DFT results

Q: What does r2SCAN give for Ca2CuGa3Pt4 [P-4m2]?
A: The compression modulus is 121 GPa.

Q: What does r2SCAN give for Ga2N2TaTi3 [P3m1]?
A: The ⟨q_Bader⟩(Ti) is 1.45 e, the ⟨q_Bader⟩(Ta) is 1.15 e, the ⟨q_Bader⟩(Ga) is -0.88 e and the ⟨q_Bader⟩(N) is -1.88 e.

Task: estimate the r2SCAN result for Ca2GaPt2 [Immm].
Answer: CIELAB lightness L* 76, CIE a* -5, CIELAB b* 8 and CIE 1976 a,b chroma 10

Task: estimate the r²SCAN+rVV10 result for HoMgIn [P-62m].
Answer: formation enthalpy -0.50 eV per atom

Q: What does r2SCAN give for a self-trapped hole in CdZn7Se8 [F-43m] (remark: no self-trapped carrier was found)?
A: The energy gain of the trapped state over the delocalized state is 0.00 eV.

Q: What does PBEsol give for Ag substituting for Au (next to 9 Au and 1 In) in Au5In [P4/mmm] (1 in 20)?
A: The substitutional energy is -0.08 eV.

Q: What does LDA give for Ge2SSe2Te [P3m1]?
A: The electronic DOS in a window of about ±0.2 eV centered on the Fermi energy is 0.419 states/eV per atom.

Task: estimate the r2SCAN result for a vacancy on the O sublattice paired with substitutional La on the Hf site in ferroelectric orthorhombic HfO2.
Answer: metastable (−2/−1) level relative to the valence band maximum 4.56 eV and metastable (−3/−2) level relative to the valence band maximum 4.56 eV

Q: What does OFR2 give for alpha-IrV [Cmmm]?
A: The magnetization M is 0.00 μB per atom.

Q: What does HSE06 with spin–orbit coupling give for conduction electrons in OSrTeZn [P6_3mc]?
A: The S (300 K, doping 1e+18 cm⁻³) is -301 uV/K, the S (300 K, doping 1e+19 cm⁻³) is -126 uV/K and the S (300 K, doping 1e+20 cm⁻³) is -41 uV/K.

Q: What does r²SCAN+rVV10 give for CuZn(110) bonded to palladium silicide (11−21)?
A: The W_sep is 2.97 J/m², the work of adhesion (capped at twice the metal surface energy) is 2.97 J/m², the contact angle θ is 33 ° and the interfacial distance is 1.80 Å.

Task: estimate the r²SCAN with HSE06 band edges result for interstitial Si in SrSiO3 [P-1].
Answer: ZPL (h⁺ capture at q = +1) 4.06 eV and relaxation energy for hole capture in charge state +1 3.10 eV

Q: What does r2SCAN give for Hf7ZrO16 [P-1] (at 300 K)?
A: The cubic anharmonicity of the forces at classical thermal amplitudes as a percentage of the harmonic term is 12 and the percent of heat-carrying phonon scattering due to four-phonon processes is 3.

Q: What does r2SCAN give for Rh2Ti3Zr [P4mm]?
A: The real permittivity ε′ at 633 nm is 2.7 and the Im(ε) at 633 nm is 33.

Task: estimate the HSEsol result for CaIn2Te4 [I422] (-3% biaxial strain in the (001) plane).
Answer: calculated band gap 1.29 eV

Task: estimate the DD-RSH-CAM result for Ag2Cl6NaY [R3] (P = 6 GPa).
Answer: calculated smallest direct gap 6.123 eV